According to DFT (r2SCAN), hexagonal CaLa₅Al₃ in #193 has a distance to the convex hull of 35 meV/atom, an E_coh per atom of 3.91 eV/atom, a DOS(E_F) of 0.97 per eV per atom, a γ_band of 20.61 mJ/(mol K²) and a ρ of 4.95 g/cm3. At the DFT (r2SCAN) level, orthorhombic CeRuH₅ in #71 shows a distance to the convex hull of 48 meV/atom, an E_coh per atom of 3.58 eV/atom, a DOS(E_F) of 0.48 per eV per atom, a γ_band of 7.98 mJ/(mol K²) and a ρ of 6.40 g/cm3. At the DFT (r2SCAN) level, Y2ScZr in P4mm shows a distance to the convex hull of 124 meV/atom, an E_coh per atom of 4.37 eV/atom, a DOS(E_F) of 1.30 per eV per atom, a γ_band of 12.24 mJ/(mol K²) and a ρ of 4.60 g/cm3. At the DFT (r2SCAN) level, Ag13Au3 in Amm2 shows a distance to the convex hull of 6 meV/atom, an E_coh per atom of 3.01 eV/atom, a DOS(E_F) of 0.24 per eV per atom, a γ_band of 9.0 mJ/(mol K²), a ρ of 11.94 g/cm3 and a spin-orbit-corrected formation energy per atom of -0.038 eV/atom. At the r2SCAN+rVV10 level, tetragonal Y₄ScTe₅ in #87 shows a distance to the convex hull of 48 meV/atom, an E_coh per atom of 4.90 eV/atom, a DOS(E_F) of 0.61 per eV per atom, a γ_band of 14.3 mJ/(mol K²), a ρ of 6.12 g/cm3 and a spin-orbit-corrected formation energy per atom of -1.478 eV/atom. At the r2SCAN+U+rVV10 level, monoclinic AgV₂Cl₈ in #12 shows a distance to the convex hull of 108 meV/atom, a DOS(E_F) of 0.32 per eV per atom, a γ_band of 8.4 mJ/(mol K²) and a ρ of 2.77 g/cm3. At the DFT (r2SCAN) level, PdAu2In3 in Cmmm shows a distance to the convex hull of 89 meV/atom, an E_coh per atom of 3.31 eV/atom, a DOS(E_F) of 0.27 per eV per atom, a γ_band of 3.84 mJ/(mol K²), a ρ of 11.38 g/cm3 and a spin-orbit-corrected formation energy per atom of -0.287 eV/atom. At the DFT (r2SCAN) level, rhombohedral Sc₄NiCu₂Ag in #166 shows a distance to the convex hull of 13 meV/atom, an E_coh per atom of 4.23 eV/atom, a DOS(E_F) of 0.69 per eV per atom, a γ_band of 12.96 mJ/(mol K²) and a ρ of 5.67 g/cm3.